DFT results

## C18H10F2N2O4 (P-1)
r2SCAN+rVV10 results
unit cell volume: 351.7 Å³
number of atoms in the cell: 36